First-principles data

[r2SCAN+rVV10] monoclinic Tl₃Bi₂SbSe₆ [C2/m]: first-neighbor distance r(Sb–Se) = 2.90 Å, first-neighbor distance r(Bi–Se) = 2.95 Å, first-neighbor distance r(Tl–Se) = 3.22 Å
[r²SCAN] monoclinic Ca₄PNBr₂ [P2/m]: first-neighbor distance r(Ca–N) = 2.47 Å, first-neighbor distance r(Ca–P) = 2.74 Å, first-neighbor distance r(Ca–Br) = 3.07 Å
[r²SCAN] monoclinic Ni₂AuZn₈ [C2/m]: first-neighbor distance r(Ni–Zn) = 2.48 Å, shortest Zn–Zn distance = 2.56 Å, first-neighbor distance r(Au–Zn) = 2.72 Å
[r²SCAN] orthorhombic KNb₃O₆(TeO₃)₂ [Pbcm]: first-neighbor distance r(Nb–O) = 1.80 Å, first-neighbor distance r(Te–O) = 1.88 Å, first-neighbor distance r(K–O) = 2.88 Å
[r2SCAN+rVV10] triclinic C₆H₁₄Cl₂N₂O₂Zn [P1̄]: first-neighbor distance r(H–O) = 0.98 Å, first-neighbor distance r(H–C) = 1.09 Å, first-neighbor distance r(N–C) = 1.28 Å, first-neighbor distance r(N–Zn) = 2.03 Å, first-neighbor distance r(Zn–Cl) = 2.22 Å
[r2SCAN+rVV10] Ag2HgSnTe2Se2 [Fmm2]: first-neighbor distance r(Sn–Se) = 2.58 Å, first-neighbor distance r(Ag–Se) = 2.62 Å, first-neighbor distance r(Hg–Se) = 2.74 Å, first-neighbor distance r(Ag–Te) = 2.76 Å
[r²SCAN] monoclinic ZrNbCo₂ [P2₁/m]: first-neighbor distance r(Nb–Co) = 2.52 Å, first-neighbor distance r(Zr–Co) = 2.67 Å
[r2SCAN+rVV10] triclinic Cs₄MnAs₂S₈ [P1̄]: first-neighbor distance r(As–S) = 2.13 Å, first-neighbor distance r(Mn–S) = 2.59 Å, first-neighbor distance r(Cs–S) = 3.34 Å